MACE-MPA-0 (machine-learned potential) predicts that Al₄PtIr in C2/m, no. 12 has a lowest Γ-point phonon frequency excluding acoustic modes (imaginary reported as negative) of 26.52 cm-1.

DFT-PBEsol predicts that Cd3S2Se in Cmc21 has a lowest Γ-point phonon frequency excluding acoustic modes (imaginary reported as negative) of 38.25 cm-1.

DFT-r2SCAN predicts that InBaN in P4/nmm, no. 129 has a lowest Γ-point phonon frequency excluding acoustic modes (imaginary reported as negative) of 57.53 cm-1.

DFT-HSE06 predicts that In₂Ni in Fm3̄m, no. 225 has a lowest Γ-point phonon frequency excluding acoustic modes (imaginary reported as negative) of 138.2 cm-1.

rVV10 predicts that SnZrS₂Te₂ in P3m1, no. 156 (under uniaxial strain of -1.5% in the [112̄0] direction) has a lowest Γ-point phonon frequency excluding acoustic modes (imaginary reported as negative) of 19.81 cm-1.

PET-MAD-S 1.6 (machine-learned potential) predicts that MgIn₂ in C2/m, no. 12 has a lowest Γ-point phonon frequency excluding acoustic modes (imaginary reported as negative) of 57.41 cm-1.

CHGNet 0.3.0 (machine-learned potential) gives Pt₅W in P6̄2m, no. 189 (at 4.5 GPa) a lowest Γ-point phonon frequency excluding acoustic modes (imaginary reported as negative) of 63.07 cm-1.

PET-OMAD-S (machine-learned potential) gives Al₄Ti₂Ta in I4/mmm, no. 139 a lowest Γ-point phonon frequency excluding acoustic modes (imaginary reported as negative) of 103.1 cm-1.

PET-OMat-S (machine-learned potential) predicts that AlIrRuMg in F4̄3m, no. 216 has a lowest Γ-point phonon frequency excluding acoustic modes (imaginary reported as negative) of 121.8 cm-1.

DFT-PBEsol predicts that Al₂Ga₂PN₃ in P3m1, no. 156 has a lowest Γ-point phonon frequency excluding acoustic modes (imaginary reported as negative) of 88.55 cm-1.

rVV10 predicts that Tl₂Au₂I₃Br₅ in P1, no. 1 (+3% biaxial strain parallel to (001), zero out-of-plane strain) has a lowest Γ-point phonon frequency excluding acoustic modes (imaginary reported as negative) of 21.10 cm-1.

PET-OMat-S (machine-learned potential) predicts that IrAsO₄ in I4₁md, no. 109 has a lowest Γ-point phonon frequency excluding acoustic modes (imaginary reported as negative) of -62.06 cm-1.

PET-OMat-S (machine-learned potential) predicts that In₃BP₄ in Amm2, no. 38 has a lowest Γ-point phonon frequency excluding acoustic modes (imaginary reported as negative) of 29.71 cm-1.

HSE06+D3 gives PdSe2Br6 in P-1 (at 4 GPa) a lowest Γ-point phonon frequency excluding acoustic modes (imaginary reported as negative) of 48.53 cm-1.

DFT-PBEsol gives RbNbS3 in Amm2 a lowest Γ-point phonon frequency excluding acoustic modes (imaginary reported as negative) of 78.58 cm-1.

PET-OMat-S (machine-learned potential) predicts that ZrLaNaO₄ in P4/nmm, no. 129 has a lowest Γ-point phonon frequency excluding acoustic modes (imaginary reported as negative) of -68.55 cm-1.

DFT-r2SCAN predicts that Pt₂Nb in Immm, no. 71 (+3% [010] uniaxial strain, lateral dimensions fixed) has a lowest Γ-point phonon frequency excluding acoustic modes (imaginary reported as negative) of 93.75 cm-1.

DFT-HSE06 predicts that AlLi₂ in Cmmm, no. 65 has a lowest Γ-point phonon frequency excluding acoustic modes (imaginary reported as negative) of 104.8 cm-1.

PET-MAD-S 1.6 (machine-learned potential) gives hafnium lead carbide MAX phase (+1.5% equibiaxial strain in (0001)) a lowest Γ-point phonon frequency excluding acoustic modes (imaginary reported as negative) of 43.80 cm-1.

DFT-HSE06 predicts that Ti₂SiC in P4/mmm, no. 123 has a lowest Γ-point phonon frequency excluding acoustic modes (imaginary reported as negative) of -74.38 cm-1.

PET-OMat-S (machine-learned potential) predicts that AgTi in Pmma, no. 51 (-2.4% equibiaxial strain in (010)) has a lowest Γ-point phonon frequency excluding acoustic modes (imaginary reported as negative) of 96.77 cm-1.

DFT-PBEsol predicts that In₂ZnS₂Se₂ in P1, no. 1 has a lowest Γ-point phonon frequency excluding acoustic modes (imaginary reported as negative) of 71.52 cm-1.

DFT-r2SCAN gives Ti₅Si in R32, no. 155 a lowest Γ-point phonon frequency excluding acoustic modes (imaginary reported as negative) of 136.2 cm-1.

DFT-r2SCAN predicts that ordered Cd₀.₅Hg₀.₅Te in P4̄m2, no. 115 (at 8 GPa) has a lowest Γ-point phonon frequency excluding acoustic modes (imaginary reported as negative) of -26.52 cm-1.